Computed values

crystal & space group & case & functional & remark & longest K bond length in the first coordination shell [Å] \\
\hline
RbKAg2Cl6 & P-1 & at p = 8 GPa & r2SCAN meta-GGA & doubtful: two programs disagree under PBEsol & 3.503 \\